Simulation summary

Zr3O (#167) | PBEsol | density 6.90 g/cm³ | energy above competing phases -12 meV/atom | states at Fermi level 0.39 per eV per atom
ZnTeO3 (zinc tellurite) (#14) | r²SCAN | hole mass (at 10° from a) 1.1 m_e | hole mass (at 10° from the normal to the ab plane) 2.3 m_e | hole mass (along b) 18 m_e